Calculated properties

compound  symmetry  method  remark  result
Hg2Zn2S3Se  P3m1  PBE  -  volume of the unit cell 193.6 Å³; number of formula units Z 1
YScO2H2  P-4m2  LDA  -  volume of the unit cell (12 atoms) 126.3 Å³; volume per atom 10.52 Å³
NbRh2Pd  P4/mmm  PET-OMAD-S (machine-learned potential)  -  volume of the unit cell (Z = 1) 57.72 Å³; volume per atom 14.43 Å³
BeTe  P-3m1  GFN1-xTB (tight binding)  doubtful: it relaxed to a cell whose proportions differ from the given one's by over 8%  volume of the unit cell (4 atoms) 95.38 Å³